{"formula": "Y6Ge2SiTe3", "sg": "C2/m, monoclinic", "xc": "r2SCAN+rVV10", "field gradient Vzz (Ge) [×10²¹ V/m²]": 0.50, "field gradient's asymmetry (Ge)": 0.46, "quadrupole coupling size (Ge) [MHz]": 2.38, "highest NQR line (Ge) [MHz]": 0.389, "field gradient Vzz (Si) [×10²¹ V/m²]": 0.21, "field gradient's asymmetry (Si)": 0.84}
{"formula": "Ba2PtSn6", "sg": "Amm2", "xc": "r2SCAN+rVV10", "formation energy [eV/atom]": -0.6}
{"formula": "CoSn2 on top of ZnSe(001)", "xc": "r2SCAN with HSE06 band edges", "remark": "this method failed its lab check", "electron barrier [eV]": 1.05, "hole barrier [eV]": 1.24}
{"formula": "amorphous HfSiAlON (23.2 at.% Hf, 7.4 at.% Si, 4.6 at.% Al, 58.3 at.% O and 6.5 at.% N)", "xc": "r2SCAN+rVV10", "remark": "a learned potential made the glass", "density [g/cm³]": 7.54}
{"formula": "Ba2Sr3Sb4", "sg": "P2_1/c, monoclinic", "xc": "r2SCAN+rVV10 shifted to the HSE06 gap", "theoretical onset above band gap [eV]": 0.18, "onset of direct absorption at 10 per μm [eV]": 2.10, "direct absorption at 589 nm [per μm]": 11, "efficiency of an ideal solar cell 0.5 μm thick by direct absorption [%]": 23.0}
{"formula": "Rb2BrClF8", "sg": "Immm, orthorhombic", "xc": "r²SCAN", "energy above hull [meV/atom]": 22, "cohesive energy [eV/atom]": 2.57, "density [g/cm³]": 3.55}
{"formula": "Sr3Au4Sn4(100) slab", "sg": "Immm, orthorhombic", "case": "outermost layer Sr3Au4Sn4, subsurface Sr3Au4Sn4", "xc": "r²SCAN", "work function [eV]": 3.4}
{"formula": "Li8Fe4O11", "sg": "P1, triclinic", "xc": "r2SCAN+U", "density [g/cm³]": 3.58, "energy above competing phases [meV/atom]": 31}
{"formula": "Tb3WO6(BO3)", "sg": "P6_3, hexagonal", "case": "point defect O_i", "xc": "r2SCAN with HSE06 band edges", "zero phonon line (hole capture at charge -2) [eV]": 2.76, "classical barrier to nonradiative capture (hole capture at charge -2) [eV]": 0.26}
{"formula": "Cs3PrY2Se6", "sg": "C2/m, monoclinic", "xc": "r2SCAN+rVV10", "hole mass (along a) [m_e]": 0.59, "hole mass (along b) [m_e]": 0.59, "hole mass (normal to the ab plane) [m_e]": 3.9}
{"formula": "Cs2ThI6", "sg": "P-3m1, trigonal", "case": "point defect Br_I, 1 out of 18", "xc": "CAM-B3LYP", "theoretical widest gap near the Fermi level [eV]": 6.958, "theoretical gap between filled and empty levels [eV]": 6.958}
{"formula": "Sr2SnGeN", "sg": "P2_1/m, monoclinic", "xc": "r2SCAN+rVV10", "formation energy [eV/atom]": -0.7}
{"formula": "Pb2CdPtO6", "sg": "Cmmm, orthorhombic", "xc": "r²SCAN", "states at Fermi level with spin-orbit coupling [per eV per atom]": 0.14}
{"formula": "BaAgSeF", "sg": "P4/nmm", "case": "+3% uniaxial strain along [100], other dimensions held", "xc": "GGA-PBEsol", "theoretical smallest direct gap [eV]": 1.134}
{"formula": "MgCoCr4O8", "sg": "I-4m2, tetragonal", "xc": "r²SCAN", "mean spins with what they induce (Co) [μB]": 2.89, "mean spins with what they induce (Cr) [μB]": 2.91}
{"formula": "MgZrNi4", "sg": "F-43m", "xc": "r²SCAN", "plasma energy [eV]": 2.7, "root mean square Fermi speed [×10⁶ m/s]": 0.29, "states of both spins at Fermi level [per eV per atom]": 0.42, "electron phonon coupling lambda": 0.14, "transport electron phonon coupling": 0.15, "phonon energy below which half of the transport coupling lies [meV]": 18}
{"formula": "Sc2Te5O13", "sg": "P-1, triclinic", "xc": "r2SCAN+rVV10", "energy above hull [meV/atom]": 0.0, "cohesive energy [eV/atom]": 4.75, "density [g/cm³]": 5.56, "formation energy with spin-orbit coupling [eV/atom]": -1.839}
{"formula": "YScWO6", "sg": "P-31c", "xc": "r²SCAN", "strongest infrared line [cm-1]": 277, "strongest infrared line's intensity [km/mol]": 3500, "total infrared intensity [km/mol]": 11875, "highest polar longitudinal frequency [cm-1]": 756}
{"formula": "PtSnO4", "sg": "I4_1md, tetragonal", "case": "at T = 600 K", "xc": "r²SCAN", "cubic forces at classical thermal displacements percent of harmonic": 18, "four phonon percent of heat carrying phonons scattering": 24, "tunnelling percent of conductivity": 8}
{"formula": "ZrSiO4", "sg": "I4_1/amd, tetragonal", "case": "(F_O–P_Si) defect complex", "xc": "r²SCAN", "metastable transition level above valence band (+2/+1) [eV]": 3.55, "metastable transition level above valence band (+1/0) [eV]": 2.52, "metastable transition level above valence band (-1/-2) [eV]": 4.59, "metastable transition level above valence band (-2/-3) [eV]": 5.45}
{"formula": "C20H10Cl2N2O2", "sg": "P-1, triclinic", "xc": "r2SCAN+rVV10 shifted to the HSE06 gap", "theoretical onset above band gap [eV]": 0.07, "onset of direct absorption at 10 per μm [eV]": 2.12, "efficiency of an ideal solar cell 0.5 μm thick by direct absorption [%]": 13.4}
{"formula": "Pd2NiAl", "sg": "I4/mmm, tetragonal", "xc": "r²SCAN", "unscreened plasma energy of free electrons [eV]": 4.02, "least unscreened plasma energy over polarisations [eV]": 3.40, "lowest plasmon [eV]": 16.41, "plasmonic quality −ε1/ε2 at 633 nm": 0.30, "sunlight absorbed by an opaque piece [%]": 37, "daylight through a 10 nm film [%]": 25}
{"formula": "HgCd3Te4", "sg": "P-43m, cubic", "case": "point defect V_Hg", "xc": "r2SCAN+rVV10 with HSE06 band edges", "remark": "further charges may be stable", "emission width at 300 K (electron capture at charge -1) [eV]": 0.33}
{"formula": "SrCu7Zn5", "sg": "Imm2, orthorhombic", "xc": "r²SCAN", "colour CIELAB (L*)": 89, "colour CIELAB (a*)": 1, "colour CIELAB (b*)": 10, "colour CIELAB (C*)": 10}
{"formula": "Ag3Rh3Ni6Al4", "sg": "Cm, monoclinic", "xc": "MACE-MPA-0 (machine-learned potential)", "bulk modulus [GPa]": 151}
{"formula": "Cu2Al2TeS3", "sg": "C2, monoclinic", "case": "point defect F_Te, optimal growth conditions for forming the defect", "xc": "r2SCAN with HSE06 band edges", "formation energy with Fermi level in mid gap [eV]": 1.83}
{"formula": "half-Heusler HfNiPb", "xc": "r²SCAN", "volume [Å³/atom]": 19}
{"formula": "HfRuIr6", "sg": "P4/mmm, tetragonal", "xc": "r²SCAN", "electrons per atom (filled shells, Hf 5d)": 3.1, "band centre from the Fermi level (filled shells, Hf 5d) [eV]": -3.64, "electrons per atom (filled shells, Ru 4d)": 7.1, "band centre from the Fermi level (filled shells, Ru 4d) [eV]": -3.43, "electrons per atom (filled shells, Ir 5d)": 7.8, "band centre from the Fermi level (filled shells, Ir 5d) [eV]": -3.64}
{"formula": "AgCd7Ga27Al5N32", "sg": "P3m1", "xc": "r²SCAN", "volume [Å³/atom]": 12}
{"formula": "MgTaNiIr", "sg": "F-43m, cubic", "xc": "r²SCAN", "energy above hull [meV/atom]": 39, "cohesive energy [eV/atom]": 5.80, "density [g/cm³]": 12.81, "formation energy with spin-orbit coupling [eV/atom]": -0.441}
{"formula": "Fe2Ir", "sg": "Cmcm, orthorhombic", "xc": "r²SCAN", "shear modulus [GPa]": 103, "Young's modulus [GPa]": 268}
{"formula": "In2Ga5N7", "sg": "R3m", "xc": "GGA-PBEsol", "remark": "without LO-TO splitting", "highest zone-center phonon frequency [cm-1]": 711}